First-principles data

Q: What does r²SCAN+rVV10 with independent particles and HSE06's gap give for technetium tribromide (space group Pmmn)?
A: The ion-clamped dielectric constant within the independent-particle approximation (IPA) is 6.43, the maximum theoretical power conversion efficiency (PCE) of a solar absorber layer 30 nm thick is 12.8 % and the absorption coefficient at 589 nm is 5.19 per μm.